Calculated properties

| formula | space group | theory | remark | magnetic moment [μB per formula unit] |
|---|---|---|---|---|
| Dy$_6$LiS$_8$ | Fm$\bar{3}$m | r2SCAN | 4f moments left out | 0.00 |
| IrOsW | I4$_1$/amd | PBEsol | - | 0.00 |
| AlNb$_6$Sb | Pm$\bar{3}$ | PBEsol | - | 0.00 |
| AsHfV | Pnma | r2SCAN | the magnetic order is undecided | 0.00 |